Q: What does r2SCAN+U give for monoclinic Na2CoTcO4 (sodium cobalt technetium oxide) (No. 10)?
A: The magnetic moment is 0.00 μB/formula unit.

Task: estimate the r2SCAN+rVV10 result for orthorhombic HgCd2BeTe4 (mercury cadmium beryllium telluride) (No. 31).
Answer: magnetic moment 0.00 μB/formula unit

Q: What does r2SCAN+rVV10 give for rhombohedral Fe-Pt-Ni compound FePtNi2 (No. 166) (remark: another spin order may be lower)?
A: The magnetic moment is 4.61 μB/formula unit.

Q: What does DFT (r2SCAN) give for monoclinic TlSc31O32(O2)16 (No. 8)?
A: The magnetic moment is 0.00 μB/formula unit.